Calculated properties

r2SCANh gives Bi4Ge6O17Se (space group P1, No. 1) a volume of the unit cell of 442.1 Å³, a number of atoms in the cell of 28 and a volume per atom of 15.79 Å³. SevenNet-l3i5+D3(BJ) (machine-learned potential) gives Na2CO3 (space group P63/mmc) a volume of the unit cell of 146.1 Å³ and a number of formula units Z of 2.